Calculated properties

According to r2SCAN, gadolinium phosphide (GdP₅) (P2₁/m) has an energy above hull of 0.0 meV/atom, a cohesive energy of 4.13 eV/atom and a density of 4.17 g/cm³.

According to r2SCAN, YPd₂Au₆ intermetallic (C2/m) has an elastic constant (C11) of 170 GPa, an elastic constant (C12) of 134 GPa, an elastic constant (C13) of 124 GPa, an elastic constant (C22) of 172 GPa, an elastic constant (C23) of 119 GPa and an elastic constant (C33) of 169 GPa.